Simulation summary

Calculations on Br6KMnV (C2/c) with r2SCAN+U+rVV10 yield a magnetization of 0.29 T. With r2SCAN+rVV10, we obtain for Ce2NaTe4Tl (P2/m) a magnetization of 0.082 T. With r2SCAN+rVV10, we obtain for AgBr6InK (P312) a magnetization of 0.040 T and a degree of spin polarisation at the Fermi energy of -100 %. With r2SCAN meta-GGA, we obtain for Ba3CaO9Pt2 (P-3m1) a magnetization of 0.11 T and a degree of spin polarisation at the Fermi energy of -100 %. With r2SCAN meta-GGA, we obtain for CrW3 (Fm-3m) a magnetization of 0.046 T and a degree of spin polarisation at the Fermi energy of -23 %. Calculations on Zn-kapellasite (Cl2Cu3H6O6Zn) with r2SCAN+U+rVV10 yield a magnetization of 0.18 T. Calculations on CoCs5O5RbZn (Cm) with r2SCAN+U+rVV10 yield a magnetization of 0.11 T. Calculations on CuNi2Pd6 (Fmmm) with r2SCAN meta-GGA yield a magnetization of 0.34 T.